Calculated properties

1. TlCuHfS₃(0 1 1) surface in Cmcm, no. 63, Cu-terminated, with S beneath: r²SCAN offset of occupied surface levels above the VB edge 0.36 eV, mean of the two principal surface stresses (tension positive) 0.1 N/m
2. Pd₂Au₂Zn₇ in C2/m, no. 12: r²SCAN ΔE_f -0.25 eV per atom
3. Cs₃TlNp₂O₉ in P-3m1, no. 164: r²SCAN shifted to the HSE06 gap with spin–orbit coupling calculated onset–gap separation (E_onset − E_gap) 0.19 eV, optical absorption edge at 10 μm⁻¹ (direct transitions only) 2.93 eV, absorption coefficient at 589 nm from direct transitions 0.78 per μm, η_max of an ideal 0.5 μm thick solar cell (direct transitions only) 18.3 %
4. ordered Hf₀.₅Zr₀.₅O₂ in P2₁, no. 4: r²SCAN stiffness matrix element C44 88.8 GPa, stiffness matrix element C55 129 GPa, stiffness matrix element C66 91.7 GPa, stiffness matrix element C15 4.0 GPa, stiffness matrix element C25 0.8 GPa, stiffness matrix element C35 0.1 GPa
5. monolayer WSe₂ stacked on monolayer BiTeI: HSE06 with r²SCAN's spin-orbit shift calculated band gap of WSe₂ 1.72 eV
6. BaAlSiH in P3m1, no. 156: r²SCAN total (electronic + ionic) dielectric constant 17.6
7. ScSe₃ in Cmcm, no. 63: r²SCAN+rVV10 g(E_F) 0.16 per eV per atom
8. ScTiCr4 in I-4m2: r²SCAN calculated E_g 0.00 eV
9. KTlAu2Te2 in P-3m1, (11-20) surface, 9.3 Å film: MS0 (remark: doubtful: it includes the strain energy of another functional's geometry) surface energy 0.27 J/m^2
10. Rb₂Mg₃CdF₁₂ in R-3m, no. 166: r²SCAN spacing between the uppermost valence band and the next one of like spin 0.00 eV, energy separation between the spin-up and spin-down valence-band maxima 0.21 eV
11. NaSn3Te4 in Cmmm, (010) surface: r²SCAN+rVV10 surface energy 0.31 J/m^2
12. Mg₃Hf₂Zr₂ in Cmmm, no. 65: r²SCAN g(E_F) 0.40 per eV per atom
13. orthorhombic FeB₄, double counting: fixed, bands: r2scan, kelvin: 600, wavelength: 5000: r²SCAN+DMFT at 600 K with a fixed double counting, paramagnetic, from the conductivity under 0.5 eV plasma energy ħω_p from σ_1(ω) below 0.5 eV in dynamical mean-field theory 3.47 eV
14. AgAlS₂ in Pna2₁, no. 33: r²SCAN stiffness matrix element C44 21.0 GPa, stiffness matrix element C55 17.3 GPa, stiffness matrix element C66 19.4 GPa
15. Sr₈As₅Cl in I-4, no. 82: r²SCAN+rVV10 ΔE_f -1.56 eV per atom
16. KNbO2F2 in P21/m: r²SCAN ΔE_f -3.13 eV per atom
17. Mg₃Ni₂Ir₃B in P-62m, no. 189, 193Ir nuclear gamma resonance (NGR) spectrum: r²SCAN Ir IS vs. Ir metal -0.03 mm/s
18. K₄TlCl₅ in Immm, no. 71: r²SCAN shifted to the HSE06 gap with spin–orbit coupling n_a(589 nm) 1.70, index of refraction along b at a wavelength of 589 nm 1.73, n (E ∥ c, λ = 589 nm) 1.70
19. Cu2MnSiS4 in Pmn21: r²SCAN and PBEsol+U highest thickness-shear piezoelectric coupling K² 1.0 %, maximum effective transverse piezoelectric stress constant of a clamped thin film 0.29 C/m2, largest energy harvesting figure of merit e_31,f²/ε 1.0 GPa
20. Mg₂CuPt₃Zn₆ in Imm2, no. 44: SevenNet-l3i5 (machine-learned potential) ΔE_f -0.45 eV per atom
21. Ca₂LaRuO₆ in Pc, no. 7: r²SCAN+rVV10 shear elastic modulus 64 GPa, elastic modulus 167 GPa
22. LiIrSi2O6 in R3: GGA-PBEsol (remark: doubtful) reciprocal of the direction-averaged inverse hole effective mass 3.837 mₑ
23. Pd9CuSb2 in P4/mmm: r²SCAN magnitude of e²qQ/h at the Sb site 21.5 MHz, highest nuclear quadrupole resonance frequency of antimony 6.44 MHz
24. Mo4S3SeTe4 in P3m1, Cl substituting for Te (site 1 of 4), 1 in 12: rev-vdW-DF2 substitution energy -0.53 eV
25. Y₆In₂O in Fm-3m, no. 225: r²SCAN g(E_F) 0.69 per eV per atom
26. CaMg3(CO3)4 in R32, (01-12) surface, ending in half a plane of O over MgC, half a plane of O and O, from the bulk band edges: HSE06 VBM depth below vacuum 7.60 eV
27. CaCdSbI in R-3m, no. 166: r²SCAN+rVV10 shifted to the HSE06 gap static refractive index n(0) 2.79, ε_∞ 7.77, optical constant n at 589 nm 3.26, long-wavelength refractive-index anisotropy 0.122, Δn at 589 nm 0.302, optical absorption edge at 1 μm⁻¹ (direct transitions only) 1.92 eV
28. Ba₄SiP₄ in P-43n, no. 218, neutral vacancy on the barium sublattice, 8e (0.15, 0.15, 0.15), Ba-rich environment: r²SCAN+rVV10 defect formation energy 4.71 eV
29. TaNb₂Ru₆Pt₃ in C2/m, no. 12: vdW-DF3-opt1 ΔE_f -0.43 eV per atom
30. Zr₃TiIn in Cmcm, no. 63: r²SCAN volume-normalised absorption cross-section of a small spherical particle in water over 400–700 nm 15 μm²/μm³, volume-normalised absorption cross-section of a small spherical particle in water over 700–1350 nm 4.2 μm²/μm³
31. WMoTe₂Se₂ in P3m1, no. 156, evaluated at temperature T = 300 K: r²SCAN+rVV10 frequency at 50% cumulative lattice thermal conductivity 55 cm⁻¹, frequency at 90% cumulative lattice thermal conductivity 101 cm⁻¹
32. KNaReH₉ in Pnma, no. 62: r²SCAN electron effective mass for density of states calculations 6.1 mₑ, N_C (300 K) 3.8e+20 cm^-3, splitting between the lowest and second-lowest conduction bands 0.00 eV, valence-band hole effective mass 13 mₑ, hole density-of-states effective mass 26 mₑ, valence band effective density of states N_v at 300 K 3.3e+21 cm^-3